First-principles data

At the r²SCAN+U level, a randomly mixed alloy of Gd0.125Y0.875TiO3 (space group Pnma) shows a mean sizes of spin moments in atomic spheres (Gd) of 6.82 μB and a mean sizes of spin moments in atomic spheres (Ti) of 0.68 μB.
According to r²SCAN+U, a randomly mixed alloy of Cu0.333Ni0.667Nb2O6 (space group Pbcn) (remark: The cell didn't keep the structure that is given, since the atoms of one kind of site moved 0.08 Å together, so its values are those of a distorted form) has a mean sizes of spin moments in atomic spheres (Cu) of 0.71 μB and a mean sizes of spin moments in atomic spheres (Ni) of 1.70 μB.
At the DFT-r2SCAN level, a randomly mixed alloy of Fe1.5Al2.5C3 (space group R-3m) shows a mean sizes of spin moments in atomic spheres (Fe) of 2.65 μB and a mean sizes of spin moments in atomic spheres (C) of 0.05 μB.
At the DFT-r2SCAN level, a randomly mixed alloy of Mn0.75Ru0.25Si (space group P2_13) shows a mean sizes of spin moments in atomic spheres (Mn) of 2.44 μB, a mean sizes of spin moments in atomic spheres (Ru) of 0.20 μB and a mean sizes of spin moments in atomic spheres (Si) of 0.11 μB.
According to DFT-r2SCAN, a randomly mixed alloy of GdYWO6 (space group P2_12_12_1) has a mean sizes of spin moments in atomic spheres (Gd) of 6.86 μB.
According to DFT-r2SCAN, a randomly mixed alloy of GdSc0.25Ga0.75O3 (space group Pnma) has a mean sizes of spin moments in atomic spheres (Gd) of 6.86 μB.
At the DFT-r2SCAN level, a randomly mixed alloy of ZrMn0.25V0.75P (space group Pnma) shows a mean sizes of spin moments in atomic spheres (Zr) of 0.06 μB, a mean sizes of spin moments in atomic spheres (V) of 0.58 μB and a mean sizes of spin moments in atomic spheres (Mn) of 2.97 μB.
According to DFT-r2SCAN, a random alloy of Fe0.75Mn0.25Pt (space group P4/mmm) (remark: One of its two starts of the spins gave no result, and may have been far lower, so its energies are only upper limits) has a mean sizes of spin moments in atomic spheres (Mn) of 3.96 μB, a mean sizes of spin moments in atomic spheres (Fe) of 3.30 μB and a mean sizes of spin moments in atomic spheres (Pt) of 0.42 μB.
According to DFT-r2SCAN, a randomly mixed alloy of Co2Mn0.5Ta0.5Al (space group Fm-3m) has a mean sizes of spin moments in atomic spheres (Co) of 0.93 μB, a mean sizes of spin moments in atomic spheres (Mn) of 3.23 μB, a mean sizes of spin moments in atomic spheres (Ta) of 0.18 μB and a mean sizes of spin moments in atomic spheres (Al) of 0.06 μB.
At the DFT-r2SCAN level, a random alloy of CuAl0.75Fe0.25S2 (space group I-42d) shows a mean sizes of spin moments in atomic spheres (Fe) of 3.45 μB.
According to DFT-r2SCAN, a randomly mixed alloy of CuFe0.25Ga0.75S2 (space group I-42d) has a mean sizes of spin moments in atomic spheres (Fe) of 3.45 μB.